At the rVV10 level, PSF<sub>3</sub> (Pmn2<sub>1</sub>, orthorhombic) (remark: doubtful: two programs disagree under rVV10) shows a volume of the conventional unit cell of 183.1 Å³, a number of atoms in the cell of 10 and a volume per atom of 18.31 Å³.